Calculations on a phosphorus-on-sulfur substitution (P_S) in AgGaTeS in Cc, no. 9 with the study of a defect (r2SCAN+rVV10, along one configuration coordinate) yield a room-temperature width of the acceptor's emission band of 0.18 eV.